## Ba2Sr2HfZr3O12 in Pm, O vacancy
the study of a defect in HSE06 (with r2SCAN's lattice and size correction) results
defect's donor level by HSE06, below the conduction-band bottom: 0.69 eV